First-principles data

We ran r²SCAN+U+rVV10 on CdVCl4 [C2/m] and found that its in-plane me* is 0.43 m₀, its DOS effective mass md* of the conduction band is 0.48 m₀, its conduction-band effective DOS at 300 K is 8.4e+18 cm⁻³, its energy difference from the first conduction band to the next with the same spin is 0.61 eV, its mh* is 20 m₀ and its in-plane hole mass is 16 m₀.
We ran r²SCAN+rVV10 on MgCdCl4 [C2/m] and found that its in-plane me* is 0.40 m₀, its DOS effective mass md* of the conduction band is 0.45 m₀, its conduction-band effective DOS at 300 K is 7.6e+18 cm⁻³, its ΔE to next CB is 2.13 eV, its mh* is 2.5 m₀ and its in-plane hole mass is 2.1 m₀.